First-principles data

| formula | theory | remark | bulk over shear modulus | longitudinal sound speed [km/s] | transverse sound speed [km/s] | mean sound speed [km/s] | Debye temperature [K] | minimum lattice thermal conductivity [W/(m K)] |
|---|---|---|---|---|---|---|---|---|
| Sc$_{6}$Ni$_{16}$Si$_{7}$ G-phase | r2SCAN meta-GGA | metallic, and in good metals electrons carry most of the heat | 1.91 | 6.84 | 3.80 | 4.23 | 541 | 1.5 |